formula; symmetry; case; theory; largest principal value of the r2SCAN+U BTE lattice thermal conductivity tensor at 300 K [W/(m K)]; r2SCAN+U BTE mean phonon thermal conductivity at 300 K neglecting phonon-isotope scattering [W/(m K)]; four-phonon contribution to the total scattering rate of heat-carrying phonons at 300 K (BTE, r2SCAN+U) [%]; phonon mean free path at 50% cumulative lattice thermal conductivity at 300 K (BTE, r2SCAN+U) [nm]; BTE-calculated LTC along the a axis at 300 K using r2SCAN+U [W/(m K)]; lattice contribution to the thermal conductivity along b at 300 K (Peierls–Boltzmann equation, r2SCAN with a Hubbard U correction) [W/(m K)]
Cu3 O11 Ta3 Ti1; R-3c; temperature: 300; r²SCAN+U; 1.69; 1.59; 28.0; 1.6; 1.52; 1.52
normal spinel Mg2TiO4; Fd-3m; temperature: 300; r²SCAN+U; 28.48; 29.16; 4.0; 67.3; 28.48; 28.48